{"formula": "tetragonal GeSbO2I", "sg": "I4mm, no. 107", "xc": "B3PW91", "calculated bandgap energy [eV]": 2.4}